Task: estimate the r2SCAN+U result for InMnO6Sm2 (P21/c, #14) (remark: 4f moments left out; the magnetic order is undecided).
Answer: net moment 4.0 μB/formula unit

Task: estimate the DFT (PBE) result for GaNi9 (P-1, #2).
Answer: net moment 4.08 μB/formula unit

Q: What does WC give for CoPd (P-6m2, #187)?
A: The net moment is 2.18 μB/formula unit.

Q: What does DFT (r2SCAN) give for Li2PmZn4 (I4/mmm, #139) (remark: 4f moments left out)?
A: The net moment is 0.00 μB/formula unit.